First-principles data

formula	space group	case	functional	surface EA [eV]
(100) monoclinic AgVP2O7 surface	P21/c, monoclinic	O termination above O and P, from the bulk band edges	r2SCAN+U	4.74